DFT results

Bi2 Ca1 Mg2 (space group P-3m1) | G0W0 from r2SCAN, with spin-orbit coupling where it matters, at 300 K | hole DOS effective mass (G0W0): 0.26 mₑ